{"formula": "NbRhP", "sg": "Pnma, #62", "xc": "r²SCAN", "elastic stiffness C11 [GPa]": 305, "elastic stiffness C12 [GPa]": 223, "elastic stiffness C13 [GPa]": 170, "elastic stiffness C22 [GPa]": 336, "elastic stiffness C23 [GPa]": 187, "elastic stiffness C33 [GPa]": 427}
{"formula": "Y2Ni5B4", "sg": "C2/m, #12", "xc": "r²SCAN", "elastic stiffness C46 [GPa]": -14.6}
{"formula": "LaYAgZn", "sg": "P4mm", "xc": "r²SCAN", "elastic stiffness C11 [GPa]": 85.2, "elastic stiffness C12 [GPa]": 43.3, "elastic stiffness C13 [GPa]": 48.9, "elastic stiffness C33 [GPa]": 84.0, "elastic stiffness C44 [GPa]": 29.5, "elastic stiffness C66 [GPa]": 39.1}
{"formula": "AuIn3O6", "sg": "P-1", "xc": "r²SCAN", "elastic stiffness C24 [GPa]": -14.8, "elastic stiffness C25 [GPa]": 13.4, "elastic stiffness C26 [GPa]": -20.6, "elastic stiffness C34 [GPa]": 9.6, "elastic stiffness C35 [GPa]": 35.0, "elastic stiffness C36 [GPa]": 1.2}
{"formula": "HgAsP", "sg": "P-1, #2", "xc": "r²SCAN+rVV10", "elastic stiffness C45 [GPa]": 5.3, "elastic stiffness C46 [GPa]": -0.1, "elastic stiffness C56 [GPa]": 1.2}
{"formula": "CsTi(C2O4)2·5H2O", "sg": "P21/m, #11", "xc": "r²SCAN+U+rVV10", "elastic stiffness C44 [GPa]": 19.6, "elastic stiffness C55 [GPa]": 16.2, "elastic stiffness C66 [GPa]": 11.5, "elastic stiffness C15 [GPa]": -2.1, "elastic stiffness C25 [GPa]": -7.8, "elastic stiffness C35 [GPa]": -12.0}
{"formula": "C10H8Br4Cu2S8", "sg": "P21/c, #14", "xc": "r²SCAN+rVV10", "elastic stiffness C44 [GPa]": 6.6, "elastic stiffness C55 [GPa]": 12.1, "elastic stiffness C66 [GPa]": 8.5, "elastic stiffness C15 [GPa]": 4.6, "elastic stiffness C25 [GPa]": -4.9, "elastic stiffness C35 [GPa]": 4.8}
{"formula": "TlCu(SO4)(OH)", "sg": "P21/m, #11", "xc": "r²SCAN+rVV10", "elastic stiffness C44 [GPa]": 5.0, "elastic stiffness C55 [GPa]": 17.9, "elastic stiffness C66 [GPa]": 19.9, "elastic stiffness C15 [GPa]": 10.4, "elastic stiffness C25 [GPa]": -0.1, "elastic stiffness C35 [GPa]": 7.6}